Calculated properties

ZnAlON (P4_2/m), Be(Al) by derived from HSE06, and from the study of a defect (r²SCAN, against HSE06's band edges, with one trapped carrier's self-interaction removed) => impurity acceptor level depth, measured from the closest band edge 1.48 eV